Simulation summary

## hexagonal Hf4O2AsTe (space group P-6m2)
SevenNet-l3i5 (machine-learned potential) results
remark: doubtful: it relaxed to a cell whose proportions differ from the given one's by over 8%
conventional cell volume (8 atoms): 129.9 Å³

## tetragonal Cd5TeS4 (space group I-4m2)
r²SCAN results
conventional cell volume: 543.0 Å³
number of formula units Z: 2
volume per atom: 27.15 Å³